First-principles data

MgSc$_{2}$Sn intermetallic (space group P4/mmm)
functional: hybrid DFT (HSE06)
volume of the unit cell (Z = 1): 88.87 Å³
volume per atom: 22.22 Å³

LiTaO3 (space group R-3c)
functional: PBE+rVV10L
unit-cell volume (hexagonal axes, 30 atoms): 323.9 Å³

Ca$_{2}$CdO$_{6}$S (space group R$\bar{3}$)
functional: PET-OMat-S (machine-learned potential)
unit cell volume (hexagonal axes, 30 atoms): 347.9 Å³
volume per atom: 11.60 Å³

Li2ScNbS4 (space group P2/m)
functional: PET-OMAD-S (machine-learned potential)
volume of the conventional unit cell (Z = 1): 131.0 Å³
volume per atom: 16.38 Å³